First-principles data

| compound | space group | theory | result |
|---|---|---|---|
| Sn3GeSe4 | Pm, no. 6 | r²SCAN+rVV10 | K/G 1.51; speed of sound (longitudinal) 3.10 km s⁻¹; transverse sound velocity 1.84 km s⁻¹; average sound velocity 2.04 km s⁻¹; Debye temp. 204 K; κ_min 0.43 W/(m·K) |
| CaYMg17 | R3m | DFT-r2SCAN | worst-axis resistivity scaling figure of merit ρ0 × λ 23.9 ×10⁻¹⁶ Ω m² |